Calculated properties

We ran PBEsol on orthorhombic TaWCu<sub>2</sub>Rh<sub>2</sub> in Imm2 and found that its formation energy is 0.03 eV/atom.
When tetragonal Sr<sub>6</sub>SnSiO<sub>2</sub> in P4/mmm (superlattice, 1/1 stacking) is calculated with PBEsol, the formation energy is -1.47 eV/atom.
When rhombohedral GeSiAs<sub>2</sub> in R3m is calculated with r²SCAN+rVV10, the formation energy is -0.06 eV/atom.
We ran r²SCAN+rVV10 on RbK2TeF in P4/mmm and found that its formation energy is -1.95 eV/atom.
We ran r²SCAN+rVV10 on CuAg2P in Cmmm and found that its formation energy is 0.00 eV/atom.
We ran r²SCAN+rVV10 on monoclinic La<sub>2</sub>AgTe<sub>4</sub> in P2<sub>1</sub>/m and found that its formation energy is -1.34 eV/atom.
We ran MS-B86bl on orthorhombic TiAgZnAl in Pmmm (remark: doubtful: it includes the strain energy of another functional's geometry) and found that its formation energy is -0.22 eV/atom.
We ran r²SCAN+rVV10 on LiK₂SbI₆ in R3, no. 146 and found that its formation energy is -1.07 eV/atom.